Zn5La2Ge (Cmcm) | DFT (r2SCAN) | energy above hull: 0.0 meV/atom | cohesive energy: 2.92 eV/atom | states at Fermi level: 0.47 per eV per atom | unenhanced Sommerfeld coefficient: 8.96 mJ/(mol K²) | density: 6.88 g/cm³
AgAuAl2O4 (P-6m2) | DFT (r2SCAN) | vibrational entropy (50 K): 11.2 J/(mol K) | vibrational entropy (100 K): 37.6 J/(mol K) | vibrational entropy (200 K): 93.6 J/(mol K) | vibrational entropy (298 K): 144.8 J/(mol K) | vibrational entropy (600 K): 262.4 J/(mol K) | vibrational entropy (1000 K): 359.2 J/(mol K)
Al12Ni7 (P-1) | DFT (r2SCAN) | energy above hull: 54 meV/atom | cohesive energy: 4.52 eV/atom | states at Fermi level: 0.25 per eV per atom | unenhanced Sommerfeld coefficient: 11.0 mJ/(mol K²) | density: 4.92 g/cm³
Zr3Rh2Si4 (C2/m) | DFT (r2SCAN) | energy above hull: 42 meV/atom | cohesive energy: 6.16 eV/atom | states at Fermi level: 0.38 per eV per atom | unenhanced Sommerfeld coefficient: 8.10 mJ/(mol K²) | density: 6.67 g/cm³
Mg2SiSe4 (I-42m) | r2SCAN+rVV10 | isochoric heat capacity (50 K): 53.2 J/(mol K) | isochoric heat capacity (100 K): 97.3 J/(mol K) | isochoric heat capacity (200 K): 141.4 J/(mol K) | isochoric heat capacity (298 K): 157.5 J/(mol K) | isochoric heat capacity (600 K): 170.1 J/(mol K) | isochoric heat capacity (1000 K): 172.9 J/(mol K)
InHg2AgTe4 (I-42m) | r2SCAN+rVV10 | vibrational entropy (50 K): 105.6 J/(mol K) | vibrational entropy (100 K): 204.8 J/(mol K) | vibrational entropy (200 K): 330.4 J/(mol K) | vibrational entropy (298 K): 407.2 J/(mol K) | vibrational entropy (600 K): 544.8 J/(mol K) | vibrational entropy (1000 K): 646.4 J/(mol K)
Al2GaLa8 (C2/m) | DFT (r2SCAN) | energy above hull: 34 meV/atom | cohesive energy: 4.06 eV/atom | states at Fermi level: 0.94 per eV per atom | unenhanced Sommerfeld coefficient: 24.4 mJ/(mol K²) | density: 5.94 g/cm³
Mg2RhBi (P4/mmm) | DFT (r2SCAN) | energy above hull: 94 meV/atom | cohesive energy: 3.10 eV/atom | states at Fermi level: 0.35 per eV per atom | unenhanced Sommerfeld coefficient: 3.24 mJ/(mol K²) | density: 7.32 g/cm³ | formation energy with spin-orbit coupling: -0.297 eV/atom
AuKO2 (Pmmm) | DFT (r2SCAN) | vibrational entropy (50 K): 13.2 J/(mol K) | vibrational entropy (100 K): 37.2 J/(mol K) | vibrational entropy (200 K): 76.8 J/(mol K) | vibrational entropy (298 K): 107.2 J/(mol K) | vibrational entropy (600 K): 169.6 J/(mol K) | vibrational entropy (1000 K): 218.8 J/(mol K)
AuBaGe3 (I4mm) | DFT (r2SCAN) | energy above hull: 11 meV/atom | cohesive energy: 3.89 eV/atom | states at Fermi level: 0.23 per eV per atom | unenhanced Sommerfeld coefficient: 2.70 mJ/(mol K²) | density: 8.06 g/cm³ | formation energy with spin-orbit coupling: -0.488 eV/atom
NiYP (P-6m2) | DFT (r2SCAN) | energy above hull: 0.0 meV/atom | cohesive energy: 5.39 eV/atom | states at Fermi level: 0.51 per eV per atom | unenhanced Sommerfeld coefficient: 3.63 mJ/(mol K²) | density: 5.87 g/cm³
Pb2Ti4O9F2 (C2/m) | DFT (r2SCAN) | isochoric heat capacity (50 K): 63 J/(mol K) | isochoric heat capacity (100 K): 151 J/(mol K) | isochoric heat capacity (200 K): 275 J/(mol K) | isochoric heat capacity (298 K): 335 J/(mol K) | isochoric heat capacity (600 K): 396 J/(mol K) | isochoric heat capacity (1000 K): 413 J/(mol K)
LaPtTe (C2/m) | r2SCAN+rVV10 | energy above hull: 116 meV/atom | cohesive energy: 5.66 eV/atom | states at Fermi level: 0.04 per eV per atom | unenhanced Sommerfeld coefficient: 0.27 mJ/(mol K²) | density: 9.21 g/cm³ | formation energy with spin-orbit coupling: -1.345 eV/atom
Zn6CuPd3 (P21/m) | DFT (r2SCAN) | energy above hull: 28 meV/atom | cohesive energy: 2.89 eV/atom | states at Fermi level: 0.29 per eV per atom | unenhanced Sommerfeld coefficient: 6.8 mJ/(mol K²) | density: 9.41 g/cm³
OsHfGe (P-62m) | DFT (r2SCAN) | energy above hull: 26 meV/atom | cohesive energy: 6.76 eV/atom | states at Fermi level: 0.39 per eV per atom | unenhanced Sommerfeld coefficient: 2.76 mJ/(mol K²) | density: 15 g/cm³ | formation energy with spin-orbit coupling: -0.636 eV/atom
IrV7 (I4/mmm) | PBEsol+DMFT | electronic heat capacity coefficient γ: 21.904 mJ/(mol K²)
HfZnPd6 (P4/mmm) | PBEsol+DMFT | electronic heat capacity coefficient γ: 10.560 mJ/(mol K²)
Nb2Ti (I4/mmm) | DFT (r2SCAN) | energy above hull: 55 meV/atom | cohesive energy: 5.79 eV/atom | states at Fermi level: 1.88 per eV per atom | unenhanced Sommerfeld coefficient: 13.29 mJ/(mol K²) | density: 7.32 g/cm³
Zn5RuSc (P4/mmm) | PBEsol+DMFT | electronic heat capacity coefficient γ: 9.114 mJ/(mol K²)
ZnV7 (R-3m) | DFT (r2SCAN) | energy above hull: 24 meV/atom | cohesive energy: 4.27 eV/atom | states at Fermi level: 0.95 per eV per atom | unenhanced Sommerfeld coefficient: 18.00 mJ/(mol K²) | density: 6.55 g/cm³
Ca2BaO3 (P-3m1) | DFT (r2SCAN) | vibrational entropy (50 K): 10.8 J/(mol K) | vibrational entropy (100 K): 40.8 J/(mol K) | vibrational entropy (200 K): 105.0 J/(mol K) | vibrational entropy (298 K): 154.8 J/(mol K) | vibrational entropy (600 K): 252.6 J/(mol K) | vibrational entropy (1000 K): 327.6 J/(mol K)
Co5Ir2 (C2/m) | DFT (r2SCAN) | energy above hull: 36 meV/atom | cohesive energy: 5.38 eV/atom | states at Fermi level: 0.76 per eV per atom | unenhanced Sommerfeld coefficient: 12.53 mJ/(mol K²) | density: 13.25 g/cm³ | formation energy with spin-orbit coupling: 0.034 eV/atom
CoAgF3 (R-3c) | r2SCAN+U | isochoric heat capacity (50 K): 35.0 J/(mol K) | isochoric heat capacity (100 K): 67.5 J/(mol K) | isochoric heat capacity (200 K): 100.0 J/(mol K) | isochoric heat capacity (298 K): 112.0 J/(mol K) | isochoric heat capacity (600 K): 121.0 J/(mol K) | isochoric heat capacity (1000 K): 123.5 J/(mol K)
RhMnTiGe (F-43m) | DFT (r2SCAN) | vibrational entropy (50 K): 4.0 J/(mol K) | vibrational entropy (100 K): 24.0 J/(mol K) | vibrational entropy (200 K): 70.0 J/(mol K) | vibrational entropy (298 K): 104.4 J/(mol K) | vibrational entropy (600 K): 170.8 J/(mol K) | vibrational entropy (1000 K): 220.8 J/(mol K)
cristobalite-type BPO4 (I-4), element: B | r2SCAN, harmonic, at constant volume | harmonic heat capacity at 298 K by r2SCAN: 76.8 J/(mol K)
AuCo2Hf3 (P4/mmm) | DFT (r2SCAN) | energy above hull: 59 meV/atom | cohesive energy: 5.74 eV/atom | states at Fermi level: 0.62 per eV per atom | unenhanced Sommerfeld coefficient: 8.76 mJ/(mol K²) | density: 13.78 g/cm³ | formation energy with spin-orbit coupling: -0.427 eV/atom
CsLuCuSe3 (P21/m) | r2SCAN+rVV10 | energy above hull: 36 meV/atom | cohesive energy: 4.29 eV/atom | states at Fermi level: 0.55 per eV per atom | unenhanced Sommerfeld coefficient: 7.74 mJ/(mol K²) | density: 5.83 g/cm³
SnBaAs2 (I4/mcm) | r2SCAN, harmonic, at constant volume | harmonic heat capacity at 298 K by r2SCAN: 96.4 J/(mol K)
CuRu2Hf (P4/mmm), at 4 GPa | PBEsol+DMFT | electronic heat capacity coefficient γ: 14.200 mJ/(mol K²)
Sc2MnSi3 (P63/mmc) | DFT (r2SCAN) | energy above hull: 98 meV/atom | cohesive energy: 4.81 eV/atom | states at Fermi level: 0.43 per eV per atom | unenhanced Sommerfeld coefficient: 6.06 mJ/(mol K²) | density: 4.20 g/cm³
InRu2Y3 (P4/mmm) | PBEsol+DMFT | electronic heat capacity coefficient γ: 7.998 mJ/(mol K²)
Hf5ZnSb3 (P63/mcm) | DFT (r2SCAN) | isochoric heat capacity (50 K): 86.4 J/(mol K) | isochoric heat capacity (100 K): 165.6 J/(mol K) | isochoric heat capacity (200 K): 207.0 J/(mol K) | isochoric heat capacity (298 K): 216.0 J/(mol K) | isochoric heat capacity (600 K): 222.3 J/(mol K) | isochoric heat capacity (1000 K): 224.1 J/(mol K)